Simulation summary

compound; space group; method; result
HgS (mercury sulfide); R3m, rhombohedral; DFT-PBEsol; "volume of the conventional unit cell (hexagonal axes) 456.7 Å³; number of atoms in the cell 18"
TaNbCo6; P-6m2; PET-MAD-S 1.6 (machine-learned potential); "conventional cell volume 93.52 Å³; number of formula units Z 1; volume per atom 11.69 Å³"
Sc3CoGa3Ge2; P-62m; MACE-MPA-0 (machine-learned potential); "unit-cell volume (Z = 1) 152.7 Å³; volume per atom 16.97 Å³"
Cr₅B₃; I4/mcm, tetragonal; DFT-r2SCAN; unit cell volume (Z = 4) 288.6 Å³
Zn₂Cd₅S₇; R3m, rhombohedral; DFT (LDA); unit-cell volume (hexagonal axes, 42 atoms) 952.9 Å³
AlIn₅P₄As₂; P3m1, trigonal; PET-MAD-S 1.6 (machine-learned potential); cell volume (12 atoms) 308.0 Å³
AlP (aluminum phosphide); Cmc2₁, orthorhombic; DFT-PBEsol; "unit cell volume 163.5 Å³; number of atoms in the cell 8"
MoHfN₂; P6̄m2, hexagonal; DFT-PBE; "unit cell volume 43.52 Å³; number of atoms in the cell 4"